{"formula": "MnCaCl6", "sg": "No. 5", "xc": "PBEsol+DMFT", "largest long-lived d-shell local moment in the paramagnetic state [μ_B]": 3.233, "largest instantaneous d-electron local moment [μ_B]": 3.442}